r2SCAN+SOC run on Na4Be2SnSi6O18·2H2O (C2/c) finished: VB spin splitting = 0.00 meV, k-linear spin-splitting coefficient of the valence band = 0.00 eV Å, SOC-induced conduction-band spin splitting = 0.00 meV, conduction-band spin-splitting coefficient α = 0.00 eV Å
r2SCAN+SOC run on tetragonal Tl2HfI5Br (I4mm, No. 107) finished: VB spin splitting = 0.00 meV, k-linear spin-splitting coefficient of the valence band = 0.06 eV Å, SOC-induced conduction-band spin splitting = 0.00 meV
r2SCAN+SOC run on C4HBr2NO2 (P21/c) finished: VB spin splitting = 0.00 meV, k-linear spin-splitting coefficient of the valence band = 0.00 eV Å, SOC-induced conduction-band spin splitting = 0.00 meV, conduction-band spin-splitting coefficient α = 0.00 eV Å
r2SCAN+SOC run on C6H12N2O6P2Zn2 (P21/c) finished: VB spin splitting = 0.00 meV, k-linear spin-splitting coefficient of the valence band = 0.00 eV Å, SOC-induced conduction-band spin splitting = 0.00 meV, conduction-band spin-splitting coefficient α = 0.00 eV Å
r2SCAN+SOC run on monoclinic RbCeO(AsO4) (C2/c, No. 15) finished: VB spin splitting = 0.00 meV, k-linear spin-splitting coefficient of the valence band = 0.00 eV Å, SOC-induced conduction-band spin splitting = 0.00 meV, conduction-band spin-splitting coefficient α = 0.00 eV Å
r2SCAN+SOC run on orthorhombic CuMgScSe3 (Cmcm, No. 63) finished: VB spin splitting = 0.00 meV, k-linear spin-splitting coefficient of the valence band = 0.00 eV Å, SOC-induced conduction-band spin splitting = 0.00 meV, conduction-band spin-splitting coefficient α = 0.00 eV Å
r2SCAN+SOC run on triclinic RbAlBr6 (P1, No. 1) finished: VB spin splitting = 54 meV, SOC-induced conduction-band spin splitting = 4 meV
r2SCAN+SOC run on orthorhombic NaSn(HPO4)F (Pnma, No. 62) finished: VB spin splitting = 0.00 meV, k-linear spin-splitting coefficient of the valence band = 0.00 eV Å, SOC-induced conduction-band spin splitting = 0.00 meV, conduction-band spin-splitting coefficient α = 0.00 eV Å
r2SCAN+SOC run on monoclinic AlS (C2/m, No. 12) finished: VB spin splitting = 0.00 meV, k-linear spin-splitting coefficient of the valence band = 0.00 eV Å, SOC-induced conduction-band spin splitting = 0.00 meV, conduction-band spin-splitting coefficient α = 0.00 eV Å
r2SCAN+SOC run on monoclinic VSbO5 (C2/c, No. 15) finished: VB spin splitting = 0.00 meV, k-linear spin-splitting coefficient of the valence band = 0.00 eV Å, SOC-induced conduction-band spin splitting = 0.00 meV, conduction-band spin-splitting coefficient α = 0.00 eV Å
r2SCAN+SOC run on monoclinic Na2SrZrCl8 (P2/m, No. 10) finished: VB spin splitting = 0.00 meV, k-linear spin-splitting coefficient of the valence band = 0.00 eV Å, SOC-induced conduction-band spin splitting = 0.00 meV, conduction-band spin-splitting coefficient α = 0.00 eV Å